DFT results

Ta2NbNi (space group P4/mmm, No. 123) | hybrid DFT (HSE06) | cell volume V 64.30 Å³ | number of formula units Z 1
rock-salt AlP (space group Fm-3m, No. 225) | DFT (PBE) | cell volume V 130.8 Å³ | number of formula units Z 4 | volume per atom 16.35 Å³
zinc-blende SiGe | rSCAN | cell volume V 171.4 Å³ | number of atoms in the cell 8
CaHfO2F2 (space group R3m, No. 160) | DFT (PBEsol) | cell volume V (hexagonal axes) 216.0 Å³ | number of formula units Z 3
alpha-quartz-type BPO4 | DFT (PBE) | cell volume V (18 atoms) 180.0 Å³
ThIr2BeSi (space group I4mm, No. 107) | DFT (r2SCAN) | cell volume V (10 atoms) 165.1 Å³
Ni2Si (space group Pmmn, No. 59) | DFT (r2SCAN) | cell volume V 64.62 Å³ | number of formula units Z 2 | volume per atom 10.77 Å³
PN2Br5 (space group P1, No. 1) | rVV10 | cell volume V (Z = 1) 239.5 Å³
In2Ga3P4Sb (space group R3m, No. 160) | BEEF-vdW | cell volume V (hexagonal axes) 755.1 Å³ | number of atoms in the cell 30 | volume per atom 25.17 Å³
CaSb (space group P63/mmc, No. 194) | PET-MAD-S 1.6 (machine-learned potential) | cell volume V (Z = 2) 129.4 Å³
ScHf2N (space group C2221, No. 20) | DFT (r2SCAN) | cell volume V 281.1 Å³ | number of atoms in the cell 16
YLuO3 (space group R32, No. 155) | DFT (PBE) | cell volume V (hexagonal axes, 30 atoms) 431.9 Å³